DFT results

With HSE, we obtain for orthorhombic Ti3Sn a conventional cell volume of 281.6 Å³, a number of atoms in the cell of 16 and a volume per atom of 17.60 Å³.
Calculations on AuCl3 (P21/c) with GGA-PBE (remark: it relaxed far from the starting structure) yield a volume of the unit cell (Z = 4) of 549.3 Å³ and a volume per atom of 34.33 Å³.
Calculations on Ni2In-type Co2Ge with r²SCAN yield a unit cell volume of 67.01 Å³ and a number of formula units Z of 2.
With r²SCAN, we obtain for Mo3Se3Br (R-3) a conventional cell volume (hexagonal axes, 42 atoms) of 955.5 Å³.